DFT results

RhAl<sub>2</sub> in Fm-3m, No. 225 | PBEsol+DMFT | electronic heat capacity coefficient γ: 3.423 mJ/(mol K²)
HfVSn in I4/mmm, No. 139 | PBEsol+DMFT | electronic heat capacity coefficient γ: 5.868 mJ/(mol K²)
GeSi<sub>7</sub> in Pmm2, No. 25 | PET-OMAD-S (machine-learned potential) | lowest optical phonon at the zone centre (negative if imaginary): 100.0 cm⁻¹ | mean linear thermal expansion coefficient at 300 K: 2.367 10⁻⁶/K | mean Grüneisen parameter at 300 K: 0.362 | heat capacity at constant pressure at 300 K: 163.92 J/(mol K) | entropy at 298.15 K: 173.20 J/(mol K)
AlB2-type tantalum diboride (TaB2) | r2SCAN meta-GGA | isochoric heat capacity (50 K): 8.7 J/(mol K) | isochoric heat capacity (100 K): 19.5 J/(mol K) | isochoric heat capacity (200 K): 36.0 J/(mol K) | isochoric heat capacity (298 K): 49.2 J/(mol K) | isochoric heat capacity (600 K): 66.3 J/(mol K) | isochoric heat capacity (1000 K): 71.4 J/(mol K) [expt.: heat capacity 48.12 J/(mol K) (AlB2 type)]
MnCoB<sub>3</sub> in Cmcm, No. 63 | r2SCAN meta-GGA | energy above hull: 28 meV/atom | cohesive energy: 5.60 eV/atom | states at Fermi level: 0.30 per eV per atom | unenhanced Sommerfeld coefficient: 3.50 mJ/(mol K²) | density: 6.31 g/cm³
YPdB<sub>4</sub> in I4/mmm, No. 139 | r2SCAN meta-GGA | energy above hull: 34 meV/atom | cohesive energy: 6.07 eV/atom | states at Fermi level: 0.22 per eV per atom | unenhanced Sommerfeld coefficient: 3.06 mJ/(mol K²) | density: 6.00 g/cm³
TiV<sub>2</sub>Al<sub>4</sub> in I4/mmm, No. 139 | r2SCAN meta-GGA | cohesive energy: 4.39 eV/atom | states at Fermi level: 0.38 per eV per atom | unenhanced Sommerfeld coefficient: 6.23 mJ/(mol K²) | density: 4.04 g/cm³
Ni<sub>8</sub>As<sub>2</sub>P in C2/m, No. 12, under biaxial strain of -0.8% in the (001) plane | PBEsol+DMFT | electronic heat capacity coefficient γ: 14.05 mJ/(mol K²)
Ti<sub>5</sub>Nb<sub>2</sub>Rh in Fmm2, No. 42 | r2SCAN meta-GGA | energy above hull: 92 meV/atom | cohesive energy: 5.37 eV/atom | states at Fermi level: 1.30 per eV per atom | unenhanced Sommerfeld coefficient: 24.56 mJ/(mol K²) | density: 6.63 g/cm³
Ta<sub>3</sub>MoS<sub>6</sub> in P6<sub>3</sub>22, No. 182 | r2SCAN meta-GGA | energy above hull: 21 meV/atom | cohesive energy: 5.87 eV/atom | states at Fermi level: 0.10 per eV per atom | unenhanced Sommerfeld coefficient: 2.3 mJ/(mol K²) | density: 7.79 g/cm³ | formation energy with spin-orbit coupling: -1.140 eV/atom
Tl<sub>2</sub>BaMoBr<sub>8</sub> in P2/m, No. 10 | r²SCAN+U+rVV10 | energy above hull: 94 meV/atom | states at Fermi level: 0.27 per eV per atom | unenhanced Sommerfeld coefficient: 7.6 mJ/(mol K²) | density: 5.23 g/cm³ | formation energy with spin-orbit coupling: -1.160 eV/atom
Ba8RhAu2Zn in P2/m | r2SCAN meta-GGA | energy above hull: 44 meV/atom | cohesive energy: 2.87 eV/atom | states at Fermi level: 0.66 per eV per atom | unenhanced Sommerfeld coefficient: 18.7 mJ/(mol K²) | density: 4.79 g/cm³ | formation energy with spin-orbit coupling: -0.360 eV/atom
LaCo<sub>2</sub>SbAs in P4/nmm, No. 129 | r2SCAN meta-GGA | energy above hull: 137 meV/atom | cohesive energy: 4.40 eV/atom | states at Fermi level: 0.41 per eV per atom | unenhanced Sommerfeld coefficient: 4.85 mJ/(mol K²) | density: 8.10 g/cm³ | formation energy with spin-orbit coupling: -0.636 eV/atom
Nb<sub>4</sub>GaC<sub>2</sub>P in P-6m2, No. 187 | PBEsol+DMFT | electronic heat capacity coefficient γ: 7.688 mJ/(mol K²)
ZrFe<sub>4</sub>Zn in F-43m, No. 216 | r2SCAN meta-GGA | energy above hull: 93 meV/atom | cohesive energy: 4.36 eV/atom | states at Fermi level: 1.25 per eV per atom | unenhanced Sommerfeld coefficient: 17.76 mJ/(mol K²) | density: 7.64 g/cm³
Zn3BeTe4 in Pmn21 | r²SCAN+rVV10, harmonic, at constant volume | harmonic heat capacity at 298 K by r2SCAN: 186.4 J/(mol K)
YNi6Ge4 in P-6m2 | r2SCAN meta-GGA | energy above hull: 7 meV/atom | cohesive energy: 4.79 eV/atom | states at Fermi level: 0.57 per eV per atom | unenhanced Sommerfeld coefficient: 14.7 mJ/(mol K²) | density: 8.21 g/cm³
CoRhSb<sub>2</sub> in P-3m1, No. 164 | r2SCAN meta-GGA | energy above hull: 113 meV/atom | cohesive energy: 4.08 eV/atom | states at Fermi level: 0.47 per eV per atom | unenhanced Sommerfeld coefficient: 4.44 mJ/(mol K²) | density: 9.40 g/cm³ | formation energy with spin-orbit coupling: -0.260 eV/atom
Na<sub>3</sub>CeU<sub>3</sub>Se<sub>8</sub> in R-3m, No. 166 | r²SCAN+rVV10 | cohesive energy: 4.80 eV/atom | states at Fermi level: 0.42 per eV per atom | unenhanced Sommerfeld coefficient: 14.7 mJ/(mol K²) | density: 6.15 g/cm³ | formation energy with spin-orbit coupling: -1.629 eV/atom
HfIrAl in F-43m, No. 216 | DFT (PBEsol) | lowest optical phonon at the zone centre (negative if imaginary): 142.6 cm⁻¹ | mean linear thermal expansion coefficient at 300 K: 5.872 10⁻⁶/K | mean Grüneisen parameter at 300 K: 1.276 | heat capacity at constant pressure at 300 K: 74.19 J/(mol K) | entropy at 298.15 K: 116.55 J/(mol K)
Rb<sub>2</sub>LiFeF<sub>6</sub> in Fm-3m, No. 225 | r²SCAN+U | vibrational entropy (50 K): 24 J/(mol K) | vibrational entropy (100 K): 83 J/(mol K) | vibrational entropy (200 K): 195 J/(mol K) | vibrational entropy (298 K): 279 J/(mol K) | vibrational entropy (600 K): 442 J/(mol K) | vibrational entropy (1000 K): 567 J/(mol K)
MgTaCo<sub>2</sub> in Fm-3m, No. 225, constrained to the MgTaIr<sub>2</sub> lattice | PBEsol+DMFT | electronic heat capacity coefficient γ: 27.320 mJ/(mol K²)
CuPSe<sub>2</sub> in Pnma, No. 62 | r2SCAN meta-GGA | energy above hull: 60 meV/atom | cohesive energy: 3.20 eV/atom | states at Fermi level: 0.34 per eV per atom | unenhanced Sommerfeld coefficient: 3.20 mJ/(mol K²) | density: 4.59 g/cm³
Nb<sub>8</sub>Ni in I4/mmm, No. 139 | r2SCAN meta-GGA | energy above hull: 38 meV/atom | cohesive energy: 6.25 eV/atom | states at Fermi level: 0.89 per eV per atom | unenhanced Sommerfeld coefficient: 18.90 mJ/(mol K²) | density: 8.60 g/cm³
WMoPt2Al4 in Pmmm | PBEsol+DMFT | electronic heat capacity coefficient γ: 14.032 mJ/(mol K²)
neodymium oxycyanamide (Nd2O2(CN2)) in P-3m1, No. 164 | r2SCAN meta-GGA | vibrational entropy (50 K): 9.8 J/(mol K) | vibrational entropy (100 K): 37.8 J/(mol K) | vibrational entropy (200 K): 96.6 J/(mol K) | vibrational entropy (298 K): 143.5 J/(mol K) | vibrational entropy (600 K): 243.6 J/(mol K) | vibrational entropy (1000 K): 325.5 J/(mol K)
In<sub>3</sub>Ga in Fm-3m, No. 225 | r2SCAN meta-GGA | cohesive energy: 2.42 eV/atom | states at Fermi level: 0.46 per eV per atom | unenhanced Sommerfeld coefficient: 4.32 mJ/(mol K²) | density: 7.00 g/cm³
Fe<sub>2</sub>Ni<sub>3</sub>Zn in P4/mmm, No. 123 | r2SCAN meta-GGA | energy above hull: 19 meV/atom | cohesive energy: 4.26 eV/atom | states at Fermi level: 0.48 per eV per atom | unenhanced Sommerfeld coefficient: 6.78 mJ/(mol K²) | density: 8.64 g/cm³
La6SbAs3P2 in C2/m | r²SCAN+rVV10 | energy above hull: 25 meV/atom | cohesive energy: 5.46 eV/atom | states at Fermi level: 0.04 per eV per atom | unenhanced Sommerfeld coefficient: 1.1 mJ/(mol K²) | density: 5.78 g/cm³ | formation energy with spin-orbit coupling: -1.756 eV/atom
amorphous Ni70B30 | r2SCAN meta-GGA (remark: a learned potential made the glass) | vibrational entropy at 300 K: 2.83 k_B per atom | zero-point energy: 54.1 meV/atom
NbW<sub>3</sub>S<sub>3</sub>Se<sub>5</sub> in P3m1, No. 156 | PBEsol+DMFT | electronic heat capacity coefficient γ: 7.92 mJ/(mol K²)
Ba3Rh2O9 in R-3c | r2SCAN meta-GGA | isochoric heat capacity (50 K): 67 J/(mol K) | isochoric heat capacity (100 K): 140 J/(mol K) | isochoric heat capacity (200 K): 234 J/(mol K) | isochoric heat capacity (298 K): 281 J/(mol K) | isochoric heat capacity (600 K): 328 J/(mol K) | isochoric heat capacity (1000 K): 342 J/(mol K)